| Formula | Symmetry | Theory | Remark | Formation energy [eV per atom] |
|---|---|---|---|---|
| La2HfIn9 | No. 123 | r2SCAN | - | -0.4 |
| Y2IrZn | Fm-3m | r2SCAN | - | -0.7 |
| TiFeIrIn | No. 216 | HSE06 | - | -0.3 |
| BaCaCdBi2 | No. 36 | r2SCAN+rVV10 | - | -0.9 |
| CaCd4Zn2 | No. 139 | PBEsol | - | -0.1 |
| TiMoAl6 | No. 123 | r2SCAN | - | -0.4 |
| Y2Rh3CuGa4 | No. 115 | r2SCAN | - | -0.7 |
| ReMo2Te6 | No. 12 | PET-OMat-S (machine-learned potential) | doubtful: it includes the strain energy of another functional's geometry | -0.1 |
| In2GaBSb2P2 | No. 25 | PBEsol | - | 0.1 |
| La6CoAg2N | No. 14 | r2SCAN | - | -0.4 |
| LaYO2BrI | No. 44 | HSE06+D3(BJ) | - | -3.2 |
| Ga2Al5As2Sb5 | No. 160 | MACE-MPA-0 (machine-learned potential) | - | -0.2 |
| YbHfCo4 | No. 216 | r2SCAN | - | -0.1 |
| V4FeGaC2 | No. 187 | r2SCAN | - | -0.4 |
| Mn2VS3 | P63/mcm | r2SCAN+rVV10 | - | -1.2 |
| SnPbAuI7 | No. 1 | PET-MAD-S 1.6 (machine-learned potential) | - | -0.6 |
| Ba3P3O10Cl | No. 29 | r2SCAN+D4 | - | -3.0 |
| PaHCl2 | P63/mmc | r2SCAN+rVV10 | - | -1.6 |
| NiCo2Al3 | No. 139 | revTPSS | doubtful: it includes the strain energy of another functional's geometry | -0.6 |
| AcGe3 | No. 194 | r2SCAN | - | -0.4 |
| Ge5STe4 | R-3m | MACE-MPA-0 (machine-learned potential) | - | -0.1 |
| CsAlSe3 | Cc | PET-OMAD-S (machine-learned potential) | - | -0.9 |
| CaWS4 | I41/a | r2SCAN | - | -1.1 |
| Cu2STe | No. 160 | HSE06 | - | -0.1 |